DFT results

GGA-PBEsol gives Al1 Cu1 Ni1 Rh1 [Pmmm, #47] a unit-cell volume of 48.38 Å³ and a number of atoms in the cell of 4.
DFT-LDA gives Cu1 Nb1 [P6₃/mmc, #194] a cell volume of 62.27 Å³ and a number of atoms in the cell of 4.
GGA-PBE gives Tm2Pt4CdIn [P4/mmm] a unit cell volume of 153.2 Å³ and a number of atoms in the cell of 8.
r2SCAN+D3(BJ) predicts that Al1 Au1 [Pm3̄m, #221] has a cell volume of 31.59 Å³ and a number of formula units Z of 1.
r²SCAN predicts that Ga1 Ir3 Y2 [R3̄m, #166] has a volume of the unit cell (hexagonal axes, 18 atoms) of 321.1 Å³.
r2SCAN+U+rVV10 predicts that Mn1 O3 Y1 [P2₁/c, #14] has a unit cell volume (20 atoms) of 218.0 Å³.
PBEsol+D3(BJ) gives Zn2HgSeTe2 [I-4m2] a conventional cell volume of 323.7 Å³, a number of atoms in the cell of 12 and a volume per atom of 26.98 Å³.
HSE gives Ir1 V7 [I4/mmm, #139] a cell volume V (16 atoms) of 207.6 Å³.
r²SCAN predicts that KVN2 [Fd-3m] has a cell volume V of 554.9 Å³, a number of formula units Z of 8 and a volume per atom of 17.34 Å³.
r²SCAN gives Co1 Fe7 [Fm3̄m, #225] a cell volume (Z = 4) of 381.8 Å³ and a volume per atom of 11.93 Å³.
EAM (force field) predicts that Au1 Ni2 [C2/m, #12] has a unit cell volume of 157.6 Å³ and a number of atoms in the cell of 12.
r²SCAN predicts that In2 O6 Te1 [P4₂/mnm, #136] has a volume of the unit cell of 222.5 Å³ and a number of atoms in the cell of 18.
DFT-LDA predicts that Ga4Al2P3Bi3 [P-4m2] has a unit cell volume (Z = 1) of 296.8 Å³.
MACE-MPA-0 (machine-learned potential) gives Ge1 N2 O1 Si1 [Cm, #8] a volume of the conventional unit cell of 262.6 Å³ and a number of atoms in the cell of 20.
PET-OMat-S (machine-learned potential) predicts that Ba2LaAl3O9 [P-3m1] has a unit cell volume (15 atoms) of 178.9 Å³.
r²SCAN predicts that N4 Sc5 [R3̄m, #166] has a unit-cell volume (hexagonal axes, Z = 3) of 349.1 Å³.
GGA-PBEsol gives RhAu3Cu4 [C2/m] (remark: doubtful: it relaxed to a cell whose proportions differ from the given one's by over 8%) a unit cell volume (Z = 2) of 219.9 Å³.
Stillinger-Weber (force field) gives ordered Hg₀.₈Zn₀.₂Se [R3m, #160] a volume of the unit cell (hexagonal axes, 30 atoms) of 807.7 Å³.
MACE-MPA-0 (machine-learned potential) predicts that Au1 Ca1 Si2 [P6₃/mmc, #194] has a unit cell volume of 161.4 Å³ and a number of formula units Z of 2.
r²SCAN predicts that ZnHg2SeTe2 [P3m1] has a unit cell volume of 186.9 Å³ and a number of atoms in the cell of 6.
r²SCAN gives Sr2SeTe [R-3m] a cell volume V (hexagonal axes) of 411.0 Å³ and a number of formula units Z of 3.
SevenNet-0 (machine-learned potential) gives Co1 Ni2 Si6 [P3̄m1, #164] a unit cell volume of 118.8 Å³ and a number of formula units Z of 1.
vdW-DF2 gives Rh3 Y1 Zr2 [P4/mmm, #123] a cell volume of 120.0 Å³ and a number of formula units Z of 1.
r²SCAN predicts that BaHg(SCN)4 [I-4] has a volume of the conventional unit cell of 571.2 Å³ and a number of atoms in the cell of 28.
r2SCAN+rVV10 gives C16H15N3O2 [Cc] a unit cell volume (144 atoms) of 1243 Å³.
HSE06+D3 gives CdCl₂·H₂O [C2/m, #12] a cell volume V (48 atoms) of 815.5 Å³.
MEAM (force field) predicts that Ni5 Ti1 [Cmmm, #65] has a cell volume V (Z = 2) of 139.8 Å³ and a volume per atom of 11.65 Å³.
r2SCAN+rVV10 predicts that Ba1 Bi12 Rh4 [Im3̄, #204] has a unit cell volume (34 atoms) of 927.9 Å³.
PET-OMat-S (machine-learned potential) predicts that Br4 I2 K2 Ti1 [C2/m, #12] has a unit cell volume of 676.8 Å³, a number of formula units Z of 2 and a volume per atom of 37.60 Å³.
r2SCAN+rVV10 gives PbVO3Cl [C2/m] a unit cell volume (24 atoms) of 388.1 Å³ and a volume per atom of 16.17 Å³.
GGA-PBE predicts that B4 Mg1 [Pnma, #62] has a unit cell volume of 179.0 Å³ and a number of formula units Z of 4.
MACE-MPA-0 (machine-learned potential) predicts that P1 W1 [P6̄m2, #187] has a unit cell volume of 28.77 Å³ and a number of formula units Z of 1.